Computed values

r2SCAN meta-GGA gives Ag2 In1 Sc2 in P4/mbm, #127 a real dielectric function ε1(633 nm) of -0.47 and an imaginary part of the dielectric constant at a wavelength of 633 nm of 19.
r²SCAN+rVV10 predicts that Ba2CaYSe4 in P2/m has a real dielectric function ε1(633 nm) of 3.0 and an imaginary part of the dielectric constant at a wavelength of 633 nm of 0.37.
r2SCAN meta-GGA predicts that Al2 Mg1 Zn6 in Immm, #71 has a real dielectric function ε1(633 nm) of -38 and an imaginary part of the dielectric constant at a wavelength of 633 nm of 31.
r2SCAN meta-GGA gives Nb2 Rh9 Ti1 in P4/mmm, #123 a real dielectric function ε1(633 nm) of 2.9 and an imaginary part of the dielectric constant at a wavelength of 633 nm of 44.
r²SCAN+rVV10 predicts that As2 Ge1 La4 Se1 in P2/m, #10 has a real dielectric function ε1(633 nm) of 5.8 and an imaginary part of the dielectric constant at a wavelength of 633 nm of 7.9.
r2SCAN meta-GGA gives Al1 Mg2 Sc1 in Pmmm, #47 a real dielectric function ε1(633 nm) of -3.4 and an imaginary part of the dielectric constant at a wavelength of 633 nm of 20.
r2SCAN meta-GGA gives Au1 Cu1 In1 Sc1 in F-43m, #216 a real dielectric function ε1(633 nm) of -6.7 and an imaginary part of the dielectric constant at a wavelength of 633 nm of 17.
r2SCAN meta-GGA gives Ca1 Cu2 Ge2 Y1 in P-3m1, #164 a real dielectric function ε1(633 nm) of -7.6 and an imaginary part of the dielectric constant at a wavelength of 633 nm of 16.